Calculated properties

Ga2Se5 (I4/m), (110) surface
functional: r2SCAN
surface energy γ: 0.17 J/m^2

Sc2BiSe (P63/mmc), (20-21) slab
functional: r2SCAN
surface energy γ: 0.83 J/m^2